Computed values

Compound	Symmetry	Functional	Result
Nb$_2$V$_4$Co$_3$N$_3$	C2/c, no. 15	DFT (r2SCAN)	volume of the unit cell (Z = 4) 533.8 Å³
In$_3$GaAlP$_5$	Cm, no. 8	DFT (LDA)	volume of the unit cell 454.6 Å³; number of formula units Z 2
Mn$_2$Fe$_3$AlS$_8$	R$\bar{3}$m, no. 166	PET-OMat-S (machine-learned potential)	volume of the unit cell (hexagonal axes) 703.6 Å³; number of atoms in the cell 42
Zr$_2$SiGe$_3$N$_8$	Cm, no. 8	AM05	volume of the unit cell 313.3 Å³; number of formula units Z 2
perovskite holmium cobaltite	-	r2SCAN0	volume of the unit cell (20 atoms) 197.8 Å³; volume per atom 9.890 Å³
CuIn$_5$Te$_8$	I$\bar{4}$m2, no. 119	r2SCAN+rVV10	volume of the unit cell (28 atoms) 952.3 Å³
PtPd	I41/amd	revPBE	volume of the unit cell (Z = 4) 124.8 Å³
Sr$_2$ZnPAs	Cmc2$_1$, no. 36	HSEsol	volume of the unit cell (20 atoms) 509.9 Å³
AgIn2AsSe2	I-4m2	r2SCAN+D3(BJ)-ATM	volume of the unit cell 334.7 Å³; number of formula units Z 2; volume per atom 27.90 Å³
MnFe	P4/mmm, no. 123	MEAM (force field)	volume of the unit cell (Z = 1) 24.17 Å³
hexagonal close-packed titanium	-	DFT-PBEsol	volume of the unit cell (2 atoms) 33.35 Å³; volume per atom 16.67 Å³
VW$_2$	I4/mmm, no. 139	rev-vdW-DF2	volume of the unit cell 89.63 Å³; number of atoms in the cell 6
Ca$_2$YRuO$_6$	P1, no. 1	DFT (r2SCAN)	volume of the unit cell (Z = 2) 253.4 Å³
TaNbC$_2$	P$\bar{6}$m2, no. 187	DFT-PBEsol	volume of the unit cell (4 atoms) 45.28 Å³
Bi2Ge2Se5	P-3m1	r2SCAN+rVV10	volume of the unit cell (Z = 1) 239.8 Å³
Y$_2$Ni$_2$Te	P$\bar{6}$m2, no. 187	hybrid DFT (HSE06)	volume of the unit cell 111.2 Å³; number of atoms in the cell 5